DFT results

1. MnAu2 (space group Immm): TPSS (remark: another spin order may be lower) total magnetic moment 4.07 μB per formula unit
2. NiRhF6 (space group P312): HISS magnetic moment 3.00 μB per formula unit
3. Ni2WO6 (space group P-1): r²SCAN+U (remark: the magnetic order is undecided) net moment per formula unit 1.00 μB
4. Y2Co2Cu (space group Immm): AM05 net moment 0.29 μB/formula unit